Computed values

Task: estimate the the Bethe-Salpeter equation (on r2SCAN's bands, from G0W0's gap) result for caesium hexafluoroarsenate (space group R-3) (gap: G0W0).
Answer: calculated first bright exciton energy (based on the G0W0 gap) 8.81 eV

Q: What does PBE give for SrZnSi2O6 (space group C2/c)?
A: The ρ_calc is 4.19 g/cm^3, the E_hull (compound itself excluded from the hull) is 51 meV atom⁻¹ and the atomisation energy per atom is 5.65 eV atom⁻¹.

Task: estimate the HSE (25% exact exchange, 33% in cubic BN) defect energies in mass action result for BAs, doped with 10^19.2 cm⁻³ Be, grown at 900 °C with anion share 0.5.
Answer: log10 p (cm^-3) 19.20 and supersaturation expressed as a chemical potential difference 0.0831 eV

Q: What does r2SCAN give for Hg2N3Ti4 (space group P-3m1)?
A: The ρ_calc is 9.16 g/cm^3, the E_hull (compound itself excluded from the hull) is 44 meV atom⁻¹, the atomisation energy per atom is 5.12 eV atom⁻¹ and the DOS at the Fermi level is 0.53 per eV per atom.

Task: estimate the r2SCAN result for La4Cu3ReO12 (space group P63/mmc).
Answer: ρ_calc 6.19 g/cm^3, E_hull (compound itself excluded from the hull) 55 meV atom⁻¹, atomisation energy per atom 5.92 eV atom⁻¹ and DOS at the Fermi level 0.29 per eV per atom

Task: estimate the r2SCAN+rVV10 result for AcCs5Te8 (space group I-4).
Answer: total magnetic moment per atom 0.00 μB per atom

Q: What does HSE06 give for lead monoselenide (space group Cmcm)?
A: The calculated direct band gap is 1.33 eV.
Experimentally, PbSe (rocksalt, Fm-3m) has a smallest direct gap of 0.29 eV (300 K, direct).

Task: estimate the r2SCAN result for YPd3B (space group Pm-3m).
Answer: heat of formation -0.62 eV atom⁻¹